| crystal | space group | method | remark | result |
|---|---|---|---|---|
| triclinic CrN₄H₁₀S₂O₈ | #2 | r²SCAN+rVV10 | - | slope of Eg versus pressure 6.3 meV/GPa; theoretical change in band gap per unit volumetric strain -0.28 eV; theoretical aV (lowest direct gap) -0.38 eV; log-log slope of magnetic moment versus volume 0.02; incompressibility K 43.8 GPa |
| rhombohedral Zr₃Ag₂OF₁₂ | #166 | r2SCAN | - | slope of Eg versus pressure -58.3 meV/GPa; theoretical change in band gap per unit volumetric strain 4.30 eV; theoretical aV (lowest direct gap) 4.10 eV; incompressibility K 73.7 GPa |
| orthorhombic CoCuGeS₄ | #74 | r2SCAN | - | slope of Eg versus pressure 8.8 meV/GPa; theoretical change in band gap per unit volumetric strain -0.94 eV; theoretical aV (lowest direct gap) -0.86 eV; incompressibility K 107 GPa |
| monoclinic MnAs₂Te₄ | #12 | r²SCAN+rVV10 | - | slope of Eg versus pressure -28.3 meV/GPa; theoretical change in band gap per unit volumetric strain 0.77 eV; theoretical aV (lowest direct gap) -1.29 eV; log-log slope of magnetic moment versus volume 0.03; incompressibility K 27.2 GPa |
| rhombohedral LaMo₃B₄O₁₂ | #155 | r²SCAN+U | - | slope of Eg versus pressure 10.6 meV/GPa; theoretical change in band gap per unit volumetric strain -1.66 eV; theoretical aV (lowest direct gap) -1.57 eV; log-log slope of magnetic moment versus volume 0.21; incompressibility K 156 GPa |
| ZnP2N4 | R-3 | r2SCAN | - | slope of Eg versus pressure 25.2 meV/GPa; theoretical change in band gap per unit volumetric strain -5.71 eV; incompressibility K 226 GPa |
| orthorhombic Sc₂Ba₂O₅ | #46 | r2SCAN | - | slope of Eg versus pressure -8.3 meV/GPa; theoretical change in band gap per unit volumetric strain 0.89 eV; theoretical aV (lowest direct gap) 0.89 eV; incompressibility K 108 GPa |
| Ba2MnTaO6 | C2/c | r²SCAN+U | - | slope of Eg versus pressure -15.1 meV/GPa; theoretical change in band gap per unit volumetric strain 2.22 eV; theoretical aV (lowest direct gap) 2.60 eV; log-log slope of magnetic moment versus volume 0.29; incompressibility K 147 GPa |
| triclinic C₁₈H₁₂N₂O₄ | #2 | r²SCAN+rVV10 | - | slope of Eg versus pressure -328 meV/GPa; theoretical change in band gap per unit volumetric strain 3.22 eV; theoretical aV (lowest direct gap) 3.26 eV; incompressibility K 9.8 GPa |
| Ca3TeSe2 | Immm | r²SCAN+rVV10 | - | slope of Eg versus pressure -55.8 meV/GPa; theoretical change in band gap per unit volumetric strain 2.73 eV; theoretical aV (lowest direct gap) 1.68 eV; incompressibility K 48.8 GPa |
| triclinic Cr₄Mn₅O₁₂ | #2 | r²SCAN+U | - | slope of Eg versus pressure 2.0 meV/GPa; theoretical change in band gap per unit volumetric strain -0.35 eV; log-log slope of magnetic moment versus volume 0.22; incompressibility K 178 GPa |
| monoclinic NiBe₂Yb₂Si₂O₁₀ | #14 | r²SCAN+U | - | slope of Eg versus pressure 17.0 meV/GPa; theoretical change in band gap per unit volumetric strain -2.78 eV; theoretical aV (lowest direct gap) -2.84 eV; log-log slope of magnetic moment versus volume -0.17; incompressibility K 164 GPa |
| triclinic C₉H₁₆Cl₂NO₈Pr | #2 | r²SCAN+rVV10 | 4f levels left out | slope of Eg versus pressure 35.5 meV/GPa; theoretical change in band gap per unit volumetric strain -0.78 eV; theoretical aV (lowest direct gap) -0.68 eV; incompressibility K 21.9 GPa |
| tetragonal ZnBeGe₂As₄ | #121 | r2SCAN | - | slope of Eg versus pressure 33.5 meV/GPa; theoretical change in band gap per unit volumetric strain -2.47 eV; theoretical aV (lowest direct gap) -3.50 eV; incompressibility K 73.7 GPa |
| monoclinic W₂InNaO₈ | #13 | r2SCAN | - | slope of Eg versus pressure 17.4 meV/GPa; theoretical change in band gap per unit volumetric strain -1.60 eV; theoretical aV (lowest direct gap) -1.64 eV; incompressibility K 92.1 GPa |
| rhombohedral Sr₃VB₃O₉ | #148 | r²SCAN+U | - | slope of Eg versus pressure -0.4 meV/GPa; theoretical change in band gap per unit volumetric strain 0.04 eV; theoretical aV (lowest direct gap) -0.04 eV; log-log slope of magnetic moment versus volume 0.04; incompressibility K 97.0 GPa |